Computed values

orthorhombic Mo1 Nb8 [Fmmm] by r2SCAN+rVV10 => median-to-maximum ratio of the plasma frequencies along the three principal axes 0.96, solar absorptance α_s (flat surface) 31 %, visible light transmittance of a film 10 nm thick 19 %, plasmonic figure of merit −ε′/ε″ at 633 nm 0.13, R(633 nm) 58 %, polarization contrast in reflectance at 633 nm 0 points